DFT results

1. trigonal GaAl3P4 (No. 156): DFT (LDA) volume of the conventional unit cell 159.5 Å³, number of formula units Z 1